DFT results

ScInS3 (R3c), on the lattice of ScBiS3
functional: r²SCAN
static dielectric constant: 28.7

F4 Mn1 Zn1 (#30)
functional: r2SCAN+U and HSE06
static dielectric constant: 8.2

wurtzite CdS (P63mc)
functional: B3LYP
static dielectric constant: 9.3
experiment: static permittivity = 8.7 (300 K)

CaSb2HfO6 (R3), on the lattice of CaSb2TiO6
functional: r²SCAN
static dielectric constant: 10.0

Ca1 Fe1 La1 Mo1 O6 (#7)
functional: r2SCAN+U, with HSE06's ε∞
static dielectric constant: 30.8

ordered Cd₀.₂Zn₀.₈S₀.₈Se₀.₂ (#160)
functional: GGA-PBEsol
remark: doubtful
static dielectric constant: 9.7

Cs1 Lu1 O8 W2 (#13)
functional: r²SCAN
static dielectric constant: 15.5

F1 Ho4 Na5 O16 Si4 (#82)
functional: r²SCAN
static dielectric constant: 11.3

Ba6 O18 Sc2 W3 (#166)
functional: r²SCAN
static dielectric constant: 32.6

Li8 N2 Te1 (#109)
functional: r²SCAN
static dielectric constant: 15.1

monoclinic LaNbO₄, (010) in-plane biaxial strain of +2%, no out-of-plane cell relaxation
functional: GGA-PBEsol
static dielectric constant: 27.1
experiment: unstrained LaNbO4 (C2/c): static permittivity = 19.3 (microwave dielectric ceramic)

In2 Si1 Te1 (#122)
functional: r2SCAN and r2SCAN+rVV10
static dielectric constant: 15.0